Calculated properties

## Mg2CdGeO4 [P4mm, #99]
rev-vdW-DF2 results
directionally averaged hole effective mass (harmonic mean): 1.346 m₀

## CdPbS2 [P-4m2], on the lattice of CdHgS2
PBEsol results
directionally averaged hole effective mass (harmonic mean): 0.625 m₀

## HfZr2SiO8 [Amm2, #38]
PBE results
remark: doubtful
directionally averaged hole effective mass (harmonic mean): 2.422 m₀

## rocksalt BaS, (001)-plane biaxial strain: +2%, cell clamped out of plane
PBEsol results
directionally averaged hole effective mass (harmonic mean): 0.545 m₀
energy relative to the unstrained structure: 8.177 meV per atom
average in-plane normal stress (+ tensile, − compressive): 2.131 GPa

## chalcopyrite LiGaTe2, pressure: 1 GPa
LDA results
directionally averaged hole effective mass (harmonic mean): 0.318 m₀

## BGaP2 [P-4m2, #115]
PBE results
directionally averaged hole effective mass (harmonic mean): 0.244 m₀

## PbAl2O4 [Ama2, #40]
LDA results
remark: doubtful
directionally averaged hole effective mass (harmonic mean): 1.690 m₀

## Hg3Zn3S5Se [P3m1, #156]
PBE+D3 results
directionally averaged hole effective mass (harmonic mean): 0.181 m₀